tetragonal AuNb2Zr2 (I4/mmm, #139) by r2SCAN meta-GGA -> formation energy relative to the convex hull 2 meV atom⁻¹, cohesion energy 5.80 eV atom⁻¹, density of states at the Fermi level 0.83 per eV per atom, γ_band 9.80 mJ/(mol K²), theoretical density 9.59 g/cm3, ΔE_f with SOC -0.286 eV atom⁻¹
Sr2MgAu3In4 (P-4m2) by r2SCAN meta-GGA -> formation energy relative to the convex hull 64 meV atom⁻¹, cohesion energy 3.09 eV atom⁻¹, density of states at the Fermi level 0.48 per eV per atom, γ_band 11.4 mJ/(mol K²), theoretical density 8.24 g/cm3, ΔE_f with SOC -0.583 eV atom⁻¹
InSn2Se3 (I4/mmm) by r2SCAN+rVV10 -> formation energy relative to the convex hull 72 meV atom⁻¹, cohesion energy 3.41 eV atom⁻¹, density of states at the Fermi level 0.23 per eV per atom, γ_band 3.18 mJ/(mol K²), theoretical density 6.23 g/cm3, ΔE_f with SOC -0.457 eV atom⁻¹
V5O12 (C2) by r2SCAN+U -> entropy of lattice vibrations at 50 K 36 J/(mol K), entropy of lattice vibrations at 100 K 99 J/(mol K), entropy of lattice vibrations at 200 K 230 J/(mol K), entropy of lattice vibrations at 298 K 338 J/(mol K), entropy of lattice vibrations at 600 K 581 J/(mol K), entropy of lattice vibrations at 1000 K 782 J/(mol K)
orthorhombic GaNiSe2 (Amm2, #38) by PBEsol+DMFT -> Sommerfeld constant 32.612 mJ/(mol K²)
alpha-trimagnesium dinitride (Mg3N2) by r2SCAN, harmonic -> upper edge divided by lower edge of the lowest-frequency gap in the r2SCAN phonon spectrum (set to 1 without a gap) 1, r2SCAN ZPE 73.1 meV atom⁻¹, vibrational entropy S_vib at 298 K (r2SCAN) 72.5 J/(mol K) [lab value: standard entropy 88 J/(mol K) (cubic)]
Mg11Co2 (I-43m) by r2SCAN meta-GGA -> formation energy relative to the convex hull 90 meV atom⁻¹, cohesion energy 2.08 eV atom⁻¹, density of states at the Fermi level 0.32 per eV per atom, γ_band 9.8 mJ/(mol K²), theoretical density 2.50 g/cm3
Hf5Rh (C2/m), on the lattice of Ta5Rh by PBEsol+DMFT -> Sommerfeld constant 16.476 mJ/(mol K²)